First-principles data

Crystal & Symmetry & Case & Method & Remark & Result \\
\hline
Ga$_{3}$CoY$_{3}$Si$_{2}$ & P-62m, No. 189 & - & r²SCAN & - & shear modulus 69.3 GPa; Young's modulus 166 GPa; Poisson's ratio (μ) 0.20; calculated density 5.86 g cm⁻³; inverse volume compressibility 91.2 GPa; A^U 0.38 \\
BaScPt2Ga2 & P-3m1 & - & r²SCAN & - & hyperbolic bandwidth 0.22 eV; average interband dielectric loss factor ε″ over the 800–2500 nm band 24 \\
SiAs2Te4 & R-3m & - & r²SCAN+rVV10 & - & layer exfoliation energy 22.7 meV Å⁻²; E$_{exf}$ 46 meV per atom; depth of the monolayer valence band maximum below the vacuum level 4.48 eV \\
Bi$_{2}$SeO$_{6}$ & Ccce, No. 68 & (1 1 0) slab, slab thickness = 10.7 Å & HISS+SOC & doubtful: it includes the strain energy of another functional's geometry & specific surface energy 0.05 J m⁻² \\
CdCu$_{2}$Yb$_{5}$ & I4/mcm, No. 140 & - & r²SCAN & - & shear modulus 17.9 GPa; Young's modulus 46.6 GPa; Poisson's ratio (μ) 0.30; calculated density 8.87 g cm⁻³; inverse volume compressibility 38.4 GPa; A^U 0.36 \\
InCo$_{6}$Ni & P4/mmm, No. 123 & - & PBEsol & - & magnetic moment 1.19 μ_B/atom \\
LiSrC3O3N3 & C2/c & - & r²SCAN & - & elastic stiffness C44 15.3 GPa; elastic stiffness C55 21.6 GPa; elastic stiffness C66 48.5 GPa; elastic stiffness C15 20.3 GPa; elastic stiffness C25 5.3 GPa; elastic stiffness C35 -0.3 GPa \\
Cd$_{3}$Te$_{2}$S & Imm2, No. 44 & - & r²SCAN & - & calculated density 5.46 g cm⁻³; energy relative to competing phases 22 meV per atom; cohesive energy (E$_{coh}$) 2.41 eV atom⁻¹ \\
Cr$_{2}$WTi & Fm-3m, No. 225 & - & PBEsol & without LO-TO splitting & highest phonon wavenumber at q = 0 (without LO–TO splitting) 314 1/cm \\
VNb2 & I4/mmm & on the lattice of VMo2 & PET-OMat-S (machine-learned potential) & without LO-TO splitting & highest phonon wavenumber at q = 0 (without LO–TO splitting) 251 1/cm \\
FeMnZr & Amm2, No. 38 & double counting: fixed, bands: pbesol, kelvin: 300 & PBEsol+DMFT at 300 K with a fixed double counting & - & relative DMFT spectral weight of the magnetic ions at the poorer gap edge (taken as 0 for no gap or a gap set by a wide band) 0.00 % \\
TcP$_{3}$ & Pnma, No. 62 & (0 1 0) slab, slab thickness = 7.7 Å & r²SCAN & - & specific surface energy 1.60 J m⁻² \\
ZnSrBaAs$_{2}$ & Cmc2$_{1}$, No. 36 & holes & HSE06+SOC & - & maximum PF/τ at room temperature with a Seebeck coefficient of at least 100 μV/K in magnitude 5.4 ×10¹⁰ W/(m K² s) \\
P42/mnm GeO2(101) on P312 SrGeTeO6(0001) & - & - & r²SCAN+rVV10 with HSE06 band edges & - & valence band discontinuity ΔE$_{v}$ (positive if higher in GeO$_{2}$) -2.34 eV; conduction band discontinuity ΔE$_{c}$ (positive if higher in GeO$_{2}$) -3.84 eV \\
FeB-type HfB & Pnma & - & r²SCAN & - & partial DOS of Hf 5d states at E$_{F}$ per eV and Hf atom 0.62; partial DOS of B 2p states at E$_{F}$ per eV and B atom 0.084 \\
Sr2AgCuO4 & P4/mmm & - & r²SCAN & - & Ag RMS displacement per axis at 298 K 0.086 Å; Sr RMS displacement per axis at 298 K 0.079 Å; Cu RMS displacement per axis at 298 K 0.070 Å; O RMS displacement per axis at 298 K 0.092 Å \\